DFT results

| formula | symmetry | case | functional | remark | result |
|---|---|---|---|---|---|
| Hf<sub>4</sub>FeNi | P4/mmm, #123 | - | PET-OMat-S (machine-learned potential) | - | lowest zone-center optical phonon frequency (negative if imaginary) 41.81 cm⁻¹ |
| BBr<sub>3</sub> | P6<sub>3</sub>/m, #176 | P = 3 GPa | vdW-DF-cx | without LO-TO splitting | highest-frequency Γ mode without LO–TO splitting 799 cm⁻¹ |
| Ca2IrRhGa | C2 | - | r2SCAN | - | DOS near E<sub>F</sub> (about ±0.4 eV) 0.430 states/eV per atom; polycrystalline shear modulus in the Voigt-Reuss-Hill approximation 39.54 GPa; E<sub>Hill</sub> 103.9 GPa; isotropic Poisson ratio (VRH) 0.314; longitudinal wave velocity of the polycrystalline aggregate 4.475 km s⁻¹; v<sub>t</sub> (polycrystal) 2.332 km s⁻¹ |
| Mg<sub>4</sub>CuGa | C2/c, #15 | neutral Mg self-interstitial, simulation box of 24 atoms | LDA | - | DOS near E<sub>F</sub> (about ±0.4 eV) 0.350 states/eV per atom |
| TlBiCu4W2O12 | P212121 | temperature: 300 | Boltzmann equation in PET-OMat, on a structure that the potential relaxed and DFT didn't | - | directionally averaged lattice contribution to the thermal conductivity at 300 K (MLFF + BTE) 0.84 W m⁻¹ K⁻¹; maximum directional lattice thermal conductivity κ<sub>lat</sub> at T = 300 K (BTE with MLIP force constants) 1.03 W m⁻¹ K⁻¹; phonon thermal conductivity κ<sub>ph</sub> in the direction where it is lowest, from the Boltzmann equation with an ML potential at 300 K 0.56 W m⁻¹ K⁻¹; MLIP-based Boltzmann-transport lattice thermal conductivity anisotropy (highest/lowest direction) at 300 K 1.84; orientation-averaged phonon thermal conductivity at 300 K excluding phonon-isotope scattering (BTE with MLIP force constants) 0.84 W m⁻¹ K⁻¹; average phonon linewidth-to-frequency ratio at 300 K from the Boltzmann transport equation with a machine-learned interatomic potential 3.43 % |
| BaTa<sub>4</sub>O<sub>6</sub> | P4/mmm, #123 | - | r2SCANh | - | total magnetic moment per atom 0.00 μ_B/atom |
| Ba<sub>2</sub>PaAmO<sub>6</sub> | R-3m, #166 | - | r2SCAN | - | total magnetic moment per atom 0.00 μ_B/atom |
| TaNbN | P4/nmm, #129 | - | r2SCAN | - | volume 13.2 Å^3/atom |
| Y3Pd2Zn | P-3m1 | - | r2SCAN | - | absorption cross section per unit volume of a small sphere in water from 400 to 700 nm 30 μm²/μm³; absorption cross section per unit volume of a small sphere in water from 700 to 1350 nm 8.1 μm²/μm³ |
| Cu<sub>2</sub>AgAl<sub>3</sub> | P4/mmm, #123 | - | HSE12 | - | DOS near E<sub>F</sub> (about ±0.2 eV) 0.242 states/eV per atom |
| NaTlPu<sub>2</sub>Cl<sub>8</sub> | P2/m, #10 | - | r2SCAN+rVV10 | - | total magnetic moment per atom 0.00 μ_B/atom |
| Y<sub>2</sub>Al<sub>3</sub>GaN<sub>6</sub> | P4mm, #99 | P = 5 GPa | HLE17 | - | DOS near E<sub>F</sub> (about ±0.4 eV) 0.054 states/eV per atom |
| cubic Laves phase PrPt<sub>2</sub> (100)/orthorhombic InVO<sub>4</sub> (011) Schottky contact | - | - | r2SCAN+rVV10 with HSE06 band edges | this method failed a lab check: a barrier's change between two metals on one substrate; 4f levels left out | n-type barrier height 1.16 eV; p-type barrier height 3.49 eV |
| CaNbAl<sub>11</sub> | C2/m, #12 | - | r2SCAN | metallic, and in good metals electrons carry most of the heat | Pugh's ratio B/G 1.60; longitudinal sound velocity 7.16 km s⁻¹; transverse sound velocity 4.18 km s⁻¹; average speed of sound 4.63 km s⁻¹; θ<sub>D</sub> 529 K; minimum phonon thermal conductivity 1.3 W m⁻¹ K⁻¹ |
| K2BaSnI6 | R3 | -0.8% uniaxial strain along [11-20] | HSE06 | without LO-TO splitting | highest-frequency Γ mode without LO–TO splitting 106 cm⁻¹ |
| LaYIn2 | Pmmm | - | r2SCAN | - | Drude plasma frequency 3.51 eV; root mean square (RMS) electron velocity on the Fermi surface 5.06 ×10⁵ m/s; electrical resistivity times electron MFP 23.5 ×10⁻¹⁶ Ω m²; lowest plasma frequency ω<sub>p</sub> 2.79 eV; largest principal plasma frequency 4.06 eV; best-axis ρλ 18.3 ×10⁻¹⁶ Ω m² |
| TaAs | I4<sub>1</sub>md, #109 | - | PBEsol | - | lowest zone-center optical phonon frequency (negative if imaginary) 125.3 cm⁻¹ |
| Pt (111) coating on BeAl<sub>2</sub>O<sub>4</sub> (100) | - | - | r2SCAN+rVV10 with HSE06 band edges | - | n-type barrier height 5.95 eV |
| Pnma SnS(100) on P42/mnm SnO2(110) | - | - | r2SCAN+rVV10 with HSE06 band edges | this method missed its lab check | VBM of SnS relative to SnO<sub>2</sub> 2.62 eV; CBM of SnS relative to SnO<sub>2</sub> 1.00 eV |
| Ba<sub>2</sub>Ti<sub>6</sub>O<sub>11</sub>N<sub>2</sub> | Cm, #8 | - | r2SCAN | - | average Bader volume of Ba 23.7 Å3; average Bader volume of Ti 7.1 Å3; average Bader volume of O 13.8 Å3; average Bader volume of N 13.5 Å3 |
| CdHg<sub>2</sub>ZnS<sub>4</sub> | Cm, #8 | -0.5% strain applied along the [100] axis | r2SCAN | - | lowest zone-center optical phonon frequency (negative if imaginary) 20.12 cm⁻¹ |
| Rb<sub>2</sub>CeYS<sub>4</sub> | P2/m, #10 | - | r2SCAN+rVV10 | - | average QTAIM charge of Rb 0.80 e; average QTAIM charge of Ce 1.88 e; average QTAIM charge of Y 2.05 e; average QTAIM charge of S -1.38 e |
| C<sub>14</sub>H<sub>12</sub>CdO<sub>8</sub>S | P2/c, #13 | - | HSE06 | - | calculated minimum direct energy gap 4.40 eV; calculated band gap including spin-orbit coupling 4.40 eV |
| HfZr27Ti26C54 | P-1 | - | r2SCAN | - | density 5.98 g/cm³; decomposition energy (negative if stable) 64 meV/atom; cohesive energy E<sub>c</sub> 7.35 eV/atom; total density of states (TDOS) at E<sub>F</sub> 0.13 per eV per atom |